Simulation summary

Compound & Symmetry & Method & Net moment per formula unit [μB] \\
\hline
Au1 Rb1 Se1 & Cmcm, #63 & HSEsol & 0.00 \\